Calculated properties

According to r2SCAN, harmonic, ordered Sc₀.₅Al₀.₅N in No. 33 has a top of the phonon spectrum by r2SCAN of 843 cm⁻¹, a lowest phonon among the waves that double the cell (negative if imaginary) by r2SCAN of 105 cm⁻¹, a ratio of the lowest phonon gap's upper edge to its lower (1 if there is no gap) by r2SCAN of 1.04 and a harmonic heat capacity per volume at 298 K by r2SCAN of 2.306 MJ/(m³·K). According to r2SCAN, harmonic, In6TeO12 in R-3 has a top of the phonon spectrum by r2SCAN of 726 cm⁻¹, a lowest phonon among the waves that double the cell (negative if imaginary) by r2SCAN of 56 cm⁻¹, a ratio of the lowest phonon gap's upper edge to its lower (1 if there is no gap) by r2SCAN of 1.04 and a harmonic heat capacity per volume at 298 K by r2SCAN of 2.605 MJ/(m³·K).